Calculated properties

rhombohedral YMg2Cr3S8 (R-3m) was studied in r2SCAN shifted to the HSE06 gap, where its RI at 589 nm (polarization ⊥ c) equals 2.70 and its index of refraction along c at a wavelength of 589 nm equals 2.61. Within r2SCAN, BaCu5GaP2 (P4/mmm) is found to have an absorptive part of the interband relative permittivity at 0.5 eV of 11, an absorptive part of the interband relative permittivity at 0.75 eV of 13, an absorptive part of the interband relative permittivity at 1 eV of 16, an absorptive part of the interband relative permittivity at 1.25 eV of 20, an absorptive part of the interband relative permittivity at 1.5 eV of 11 and an absorptive part of the interband relative permittivity at 2 eV of 12. tetragonal Rb4VS4 (P42/nmc) was studied in r2SCAN+rVV10, where its 4p orbital population per Rb atom (occupied states) equals 6.0, its occupied Rb 4p band center relative to the valence band maximum equals -11.76 eV, its 3d orbital population per V atom (occupied states) equals 3.7, its occupied V 3d band center relative to the valence band maximum equals -2.94 eV, its 3p orbital population per S atom (occupied states) equals 5.0 and its occupied S 3p band center relative to the valence band maximum equals -2.74 eV. Within vdW-DF2, tetragonal Ag2HgSnS4 (I-42m) (+0.5% uniaxial strain parallel to [001]) is found to have a strain-induced change in total energy of 0.037 meV per atom and a uniaxial stress (tension positive) of 0.096 GPa. trigonal Ba3Nb2MoO9 (P-3m1) was studied in r2SCAN+U, where its heat of formation equals -3.09 eV/atom. Interstitial Nb in CuNb3O8 (P21/c) (in the growth that favours it most) was studied in r2SCAN with HSE06 band edges, where its charge-state +1 formation energy (EF at the VB maximum) equals 5.82 eV, its charge-state 0 formation energy (EF at the VB maximum) equals 7.16 eV and its charge-state -1 formation energy (EF at the VB maximum) equals 8.55 eV. Within r2SCAN, hexagonal TaMoCo6 (P-6m2) is found to have an average QTAIM atomic volume of Ta of 12.5 Å³, an average QTAIM atomic volume of Mo of 13.2 Å³ and an average QTAIM atomic volume of Co of 11.4 Å³. cubic Ba2ZrPdO6 (Fm-3m) was studied in PBEsol (remark: doubtful), where its hole effective mass (harmonic mean over directions) equals 2.406 m_e. triclinic Ag2AlSbS4 (P1) was studied in r2SCAN (remark: without LO-TO splitting), where its maximum zone-center phonon frequency (no LO-TO splitting) equals 461 cm⁻¹. Within r2SCAN+rVV10, monoclinic Bi4Te5S (Cm) is found to have a calculated energy band gap of 0.67 eV. orthorhombic Ta2MnVPt4 (Cmmm) was studied in PBEsol, where its net spin moment equals 0.27 Bohr magnetons per atom. rhombohedral Sc2SiSe (R-3m) was studied in r2SCAN, where its absorptive part of the interband relative permittivity at 0.5 eV equals 16, its absorptive part of the interband relative permittivity at 0.75 eV equals 16, its absorptive part of the interband relative permittivity at 1 eV equals 16, its absorptive part of the interband relative permittivity at 1.25 eV equals 18, its absorptive part of the interband relative permittivity at 1.5 eV equals 18 and its absorptive part of the interband relative permittivity at 2 eV equals 12. Within r2SCAN+rVV10, monoclinic HAsTeO5 (P21/c) is found to have an energy above the ground-state hull of 0.0 meV per atom, a crystal binding energy relative to isolated atoms of 3.96 eV/atom, a mass density of 4.65 g/cm3 and a ΔEf with SOC of -1.185 eV/atom. A nanosheet of monoclinic TaTi2Sn2Se10 (C2/m) (layer count 2) was studied in rVV10, where its energy of cleavage equals 0.41 J/m2. Cs3Nb2Br9 (P63/mmc) was studied in r2SCAN+rVV10, where its highest phonon frequency ω_max equals 284 cm⁻¹, its phonon band center equals 107 cm⁻¹, its ΘD from the first moment of the phonon DOS equals 206 K, its largest phonon DOS gap equals 17 cm⁻¹, its zero-point vibrational energy (ZPVE) equals 20.0 meV per atom and its gravimetric heat capacity at constant volume (298 K) equals 0.260 J/(g K). Li on Zn's site in La2ZnPtO6 (P21/c) was studied in r2SCAN with HSE06 band edges (remark: further charges may be stable), where its zero-phonon line (ZPL) for electron capture at q = 0 equals 2.91 eV, its structural relaxation energy after a defect of charge 0 captures an electron equals 0.60 eV, its mean phonon energy of the q → q − 1 electron-capture transition with q = 0 equals 65 meV, its lower limit of the Huang-Rhys parameter for electron capture at q = 0 equals 9.4, its classical barrier for electron capture by multiphonon emission at a center of charge 0 equals 2.20 eV and its PL peak position for radiative electron capture by the 0 charge state equals 2.31 eV.